Within r²SCAN, LiCuHfSeS2 (Cmcm) is found to have an electron m* (∥ a) of 0.24 mₑ, a me*[001] of 2.6 mₑ and an effective mass of electrons along the crystallographic b axis of 3.0 mₑ.

Within r²SCAN, YAg(SO4)2 (P21/m) is found to have an effective mass of electrons along the crystallographic b axis of 0.47 mₑ, an effective mass of electrons normal to the (100) plane of 0.70 mₑ and a me*[001] of 0.85 mₑ.

AgVBr6 (R-3) was studied in r²SCAN+rVV10, where its me* (∥ ab) equals 0.79 mₑ and its me*[001] equals 2.4 mₑ.

Within r²SCAN+U, MgCr2O4 (Cmcm) is found to have an electron m* (∥ a) of 1.5 mₑ, an effective mass of electrons along the crystallographic b axis of 5.2 mₑ and a me*[001] of 5.2 mₑ.